First-principles data

We ran r²SCAN on Ba3Ga4Al4 (space group Immm) and found that its volume is 26.3 Å³/atom.